Computed values

Crystal; Symmetry; Method; Lattice constant a [angstrom]; Cell length c [angstrom]
NbW3Mo2; P4/mmm; r2SCAN meta-GGA; 3.178; 9.568